[DFT-HSE06] cubic KY3F10, vacancy on the F sublattice, site 48h at 0 0.17 0.17 (remark: further charges may be stable): transition level above valence band (+1/0) = 7.54 eV, transition level below conduction band (+1/0) = 1.63 eV, transition level above valence band (0/-1) = 8.23 eV, transition level below conduction band (0/-1) = 0.93 eV
[r²SCAN+rVV10] rhombohedral Rb3LiNp3Se8 (R-3m, no. 166): sizes of spin moments (with spin-orbit coupling, Np) = 2.88 μB